DFT results

We ran HSE06+D3(BJ) on Sb4Se4TeS [C2/m] (remark: doubtful: it includes the strain energy of another functional's geometry) and found that its energy of mixing from Sb2Se2Te and Sb2Se2S in the R-3m structure is 22.34 meV/atom.